First-principles data

| crystal | space group | system | method | remark | result | experiment |
|---|---|---|---|---|---|---|
| PbPtI6 | C2/m | - | r2SCAN+rVV10 | - | energy above hull (E_hull) 69 meV atom⁻¹; E_coh 2.55 eV atom⁻¹; ρ 5.68 g/cm³; energy of formation including the spin-orbit interaction -0.268 eV atom⁻¹ | - |
| CoMn7 | Im-3m, cubic | - | r²SCAN | - | density of states at the Fermi energy 0.85 per eV per atom | - |
| AlCoTeO6 | C2/c, monoclinic | - | HSE | - | largest sphere-integrated Co moment magnitude 3.18 Bohr magnetons | - |
| CrO2(101)/Ti2O(01-11) | - | - | r2SCAN+rVV10 | - | interface separation energy 4.28 J/m2; shortest nearest-neighbour distance across the interface 1.77 Å; work function of CrO2 minus that of Ti2O 2.38 eV | - |
| LaCuO2 | P63/mmc | +1% biaxial strain in the (0001) plane | r²SCAN | - | strain-induced change in total energy 1.760 meV atom⁻¹; mean biaxial stress (tension positive) 1.688 GPa | - |
| SnZn2SiAs4 | I-4, tetragonal | lithium substituting for zinc, 2c site (0, 0.5, 0.25) | HSE | - | (1-/0) level relative to the valence band maximum 0.02 eV; (1-/0) level's depth below the conduction band minimum 1.34 eV | - |
| Cd2HgS3 | Imm2, orthorhombic | temperature: 300 | HSE | - | component of the lattice thermal conductivity tensor along c at room temperature (DFT-HSE06, BTE) 2.80 W/(m K) | - |
| InK2Br4Cl | I4mm, tetragonal | - | CAM-B3LYP | - | calculated VBM–CBM gap 6.47 eV | - |
| Ni4MnGe6 | I-42m, tetragonal | - | HSE | - | D(E) averaged from about 0.4 eV below to about 0.4 eV above EF 0.323 states/eV per atom; spin polarisation near the Fermi level -12.44 %; maximum local spin moment 4.481 Bohr magnetons | - |
| Ga2PtCoO6 | R-3m, rhombohedral | - | r2SCAN+U | - | formation energy from the elements -1.48 eV atom⁻¹ | - |
| CaLa6Se8 | Fm-3m | - | r2SCAN+rVV10 | - | average atomic basin volume of calcium from Bader analysis 13.7 Å^3; average atomic basin volume of lanthanum from Bader analysis 23.2 Å^3; average atomic basin volume of selenium from Bader analysis 36.1 Å^3 | - |
| AlGaCa2 | Cmcm, orthorhombic | - | r²SCAN | metallic, and in good metals electrons carry most of the heat | Wiedemann–Franz electronic thermal conductivity at room temperature 21 W/(m K); ratio of bulk to shear moduli (K/G) 1.44; longitudinal speed of sound 5.38 km s⁻¹; shear wave velocity 3.23 km s⁻¹; average acoustic velocity 3.57 km s⁻¹; Debye temperature TD 366 K; minimum phonon thermal conductivity 0.78 W/(m K) | - |
| CrGdCsS3 | Cmcm, orthorhombic | - | r2SCAN+rVV10 | - | hole mass parallel to the c-axis 1.2 mₑ; hole effective mass along [100] 37 mₑ; b-axis hole effective mass 43 mₑ | - |
| Co5FeS8 | F-43m | - | r²SCAN | - | energy above hull (E_hull) 11 meV atom⁻¹; E_coh 4.24 eV atom⁻¹; ρ 4.73 g/cm³ | - |
| B2 TlSm | - | - | r²SCAN | - | unscreened Drude plasma frequency ħω_p 3.72 eV; lowest plasmon energy 4.38 eV; width of the transparent region above the plasmon frequency 0.00 eV; −Re(ε)/Im(ε) at a wavelength of 633 nm 0.24; solar energy absorption of an opaque layer 38 %; luminous transmittance T_lum for a 10 nm thin film 19 % | - |
| Sn3PbTe4 | Cmmm, orthorhombic | - | r2SCAN+rVV10 | - | electron density-of-states effective mass 0.36 mₑ; conduction band effective density of states Nc at room temperature 5.3e+18 cm^-3; energy distance from the lowest conduction band to the next 0.00 eV; hole effective mass 0.036 mₑ; effective hole mass for density of states calculations 0.042 mₑ; effective density of states in the valence band at room temperature 2.1e+17 cm^-3 | Pb0.25Sn0.75Te (alloy, NaCl type, Fm-3m): hole mass 0.316 m_e (6.5e+20 carriers per cm³, 77 K, susceptibility mass, p-type, Drude fit, infrared reflectivity) |
| Mo2WO6(001) surface | P4_2/mnm, tetragonal | Mo-terminated, with 2 O beneath | r2SCAN+U | - | m_loc of the uppermost Mo sites 1.47 Bohr magnetons | - |
| CdMgSe2 | P-4m2, tetragonal | -1.2% equibiaxial strain in (001) | WC | - | volume 26.9 Å^3/atom | - |
| K4BaSb2 | R-3m | - | r2SCAN+rVV10 | - | ρ 3.18 g/cm³; energy relative to competing phases 60 meV atom⁻¹; E_coh 2.34 eV atom⁻¹ | - |
| CaMg2H6 | P4/mmm | - | r2SCAN+rVV10 with independent particles and HSE06's gap | - | Abbe coefficient 20.3; polarization anisotropy of the absorption onset 2.11 eV; electronic contribution to the relative permittivity at the independent-particle level 3.40; theoretical maximum solar cell efficiency for a film 500 nm thick 1.1 %; linear absorption coefficient at a wavelength of 589 nm 0.00 per μm | - |
| GaRu3 | Fm-3m, cubic | - | r²SCAN | - | D(E) averaged from about 0.2 eV below to about 0.2 eV above EF 0.907 states/eV per atom; ⟨vF⟩ 2.583 10⁵ m/s; spin polarisation near the Fermi level 38.72 %; maximum local spin moment 1.698 Bohr magnetons | - |
| amorphous Hf61Zr21La18 oxide | - | - | r2SCAN+rVV10 | a learned potential made the glass | average Born effective charge of Hf 4.94 e; average Born effective charge of La 4.29 e; average Born effective charge of O -2.54 e; average Born effective charge of Zr 5.07 e | - |
| AgSbS16F6 | C2/c, monoclinic | 2 GPa | r2SCAN+D3(BJ)-ATM | - | calculated VBM–CBM gap 2.62 eV | - |
| MnCdI4 | C2/m, monoclinic | - | r2SCAN+U+rVV10 | - | zz component of the Cd electric-field-gradient tensor in its principal axis system -0.44 ×10²¹ V/m²; (Vxx − Vyy)/Vzz at the Cd site 0.94; zz component of the Mn electric-field-gradient tensor in its principal axis system 0.177 ×10²¹ V/m²; (Vxx − Vyy)/Vzz at the Mn site 0.33; magnitude of the Mn quadrupole coupling constant 1.41 MHz; maximum manganese nuclear quadrupole resonance (NQR) frequency 0.415 MHz | - |